Computed values

Pd8Bi2Se [C2/m] by r2SCAN meta-GGA => electrons per atom (filled shells, Pd 4d) 9.4, band centre from the Fermi level (filled shells, Pd 4d) -2.65 eV, electrons per atom (filled shells, Bi 6s) 1.8, band centre from the Fermi level (filled shells, Bi 6s) -11.19 eV, electrons per atom (filled shells, Bi 6p) 3.0, band centre from the Fermi level (filled shells, Bi 6p) -4.00 eV
Y$_{5}$Te$_{7}$ [C2/m, No. 12] by r²SCAN+rVV10 => electrons per atom (filled shells, Y 4d) 1.9, electrons per atom (filled shells, Te 5s) 1.7, band centre from the Fermi level (filled shells, Te 5s) -12.09 eV, electrons per atom (filled shells, Te 5p) 4.6, band centre from the Fermi level (filled shells, Te 5p) -3.68 eV